compound & symmetry & theory & result \\
\hline
Sr2AuGa3Al4 & P-4m2 & r²SCAN & energy above the ground-state hull 30 meV atom⁻¹; cohesive energy per atom 3.47 eV atom⁻¹; DOS at E_F 0.25 per eV per atom; γ_bare 6.0 mJ/(mol K²); crystal density 5.44 g cm⁻³; formation energy E_f calculated with spin–orbit coupling (SOC) -0.484 eV atom⁻¹ \\
AgPdSe4 & P2/c & r²SCAN & energy above the ground-state hull 55 meV atom⁻¹; cohesive energy per atom 3.00 eV atom⁻¹; DOS at E_F 0.69 per eV per atom; γ_bare 9.84 mJ/(mol K²); crystal density 6.51 g cm⁻³ \\